Calculated properties

According to r²SCAN+rVV10, Rb2CuVS4 in Fddd has a conventional cell volume (Z = 8) of 1653 Å³.